Calculations on HfZrAuCu (Cmm2) with r2SCAN+rVV10 yield a unit cell volume of 145.1 Å³ and a number of atoms in the cell of 8.